DFT results

Crystal & Symmetry & Theory & Mean electron effective mass [m_e] \\
\hline
SrLaAgS3 & Pnma & r²SCAN+rVV10 & 1.00 \\